[r2SCAN] DyAgSi in P6̄2m: cell volume V = 178.4 Å³, number of atoms in the cell = 9
[MACE-MPA-0 (machine-learned potential)] praseodymium cuprate in I4/mmm: volume of the unit cell = 199.5 Å³, number of atoms in the cell = 14
[r2SCANh] ZrCd₇Sb₁₆ in C2: cell volume V (48 atoms) = 1514 Å³
[LDA] V2S5 in Cmmm: unit cell volume (Z = 2) = 289.3 Å³
[revTPSS] TaNb₇N₈ in Fmm2: unit-cell volume = 692.9 Å³, number of formula units Z = 4
[r2SCAN] Ba3Mo2As4 in P-1: cell volume V = 799.7 Å³, number of formula units Z = 3
[r2SCAN] MgS₂ in C2/m: unit cell volume (6 atoms) = 122.3 Å³
[r2SCAN] NaBaTeF in P4/nmm: unit cell volume (Z = 2) = 220.4 Å³
[r2SCAN] La₅Y₃O₁₂ in I2₁2₁2₁: conventional cell volume (Z = 4) = 1366 Å³
[PBE] HfCo₂P₁₂ in C2/c: volume of the unit cell = 922.8 Å³, number of atoms in the cell = 60
[HSE06] BaTlSb in P6₃mc: unit cell volume (6 atoms) = 233.6 Å³
[PET-OMat-S (machine-learned potential)] Ti₂Li in I4/mmm: volume of the unit cell (6 atoms) = 108.6 Å³
[r2SCAN] Ca₂AuGa in Fm3̄m: conventional cell volume = 381.8 Å³, number of atoms in the cell = 16
[PBEsol] Cd6Hg2S3Se5 in R3m: conventional cell volume (hexagonal axes, 48 atoms) = 1030 Å³
[PET-OMat-S (machine-learned potential)] RuCu₃ in Cmmm: volume of the unit cell (Z = 2) = 99.67 Å³
[r2SCANh] Sm₃CuGeS₇ in P6₃: volume of the conventional unit cell = 508.8 Å³, number of atoms in the cell = 24
[PET-OMAD-S (machine-learned potential)] V₃Mo₂ in I4/mmm: volume of the unit cell (10 atoms) = 138.0 Å³
[PBEsol] Mg₂ZnTe₃ in P6₃/mcm: volume of the conventional unit cell (12 atoms) = 324.8 Å³, volume per atom = 27.07 Å³
[r2SCAN] KMnGe in P4/nmm: cell volume = 157.9 Å³, number of formula units Z = 2, volume per atom = 26.31 Å³
[r2SCAN] MgTaN₂ in I4₁/amd: conventional cell volume = 162.6 Å³, number of formula units Z = 4
[r2SCAN] Sr₈YNi in P3̄m1: cell volume V (Z = 2) = 975.2 Å³
[GFN1-xTB (tight binding)] 75R-SiC in R3m: unit cell volume (hexagonal axes, 150 atoms) = 1694 Å³, volume per atom = 11.29 Å³
[rigid-ion Morse (force field)] Ba3SrO4 in Pm-3m: cell volume V = 159.6 Å³, number of formula units Z = 1, volume per atom = 19.95 Å³
[PBEsol] LiIn₂Se₃I in P1: unit cell volume = 206.0 Å³, number of formula units Z = 1
[r2SCAN] GaAl₃N₂Sb₂ in Cmm2: volume of the conventional unit cell = 301.3 Å³, number of atoms in the cell = 16
[r2SCAN] 2H-LiNbSe₂: unit cell volume (8 atoms) = 145.8 Å³
[PBE] CuAg3In3Sn in Pmm2: unit cell volume = 169.7 Å³, number of atoms in the cell = 8, volume per atom = 21.21 Å³
[rev-vdW-DF2] Rb₃I₂ in R32: unit cell volume (hexagonal axes, 30 atoms) = 1796 Å³
[r2SCAN+rVV10] ZnIn2NF5 in Pmn21: cell volume = 236.9 Å³, number of atoms in the cell = 18
[PBE+U] SrMn₃O₆ in C2/m: volume of the conventional unit cell (40 atoms) = 474.4 Å³
[r2SCAN] UPtGe in Pnma: volume of the unit cell = 241.1 Å³, number of atoms in the cell = 12
[r2SCAN] Ba2SrFeN3 in R-3: volume of the unit cell (hexagonal axes) = 2691 Å³, number of atoms in the cell = 126, volume per atom = 21.36 Å³